Computed values

At the DFT (r2SCAN) level, Al3 Co2 Zn1 (P4/mmm) shows a modulus of elasticity in shear of 83.3 GPa, a Young's modulus of 209 GPa, a ν of 0.25, a theoretical density of 5.84 g/cm3, a modulus of hydrostatic compression of 140 GPa and an A_U of 0.76.
At the r2SCAN+U level, As1 Co1 O6 Zn2 (C2/c) shows a 3d orbital population per Zn atom (occupied states) of 9.9, a Zn 3d-band center vs. VBM (occupied states) of -4.48 eV, a 3d orbital population per Co atom (occupied states) of 7.2, a Co 3d-band center vs. VBM (occupied states) of -2.00 eV, a 4s orbital population per As atom (occupied states) of 0.6 and an As 4s-band center vs. VBM (occupied states) of -9.64 eV.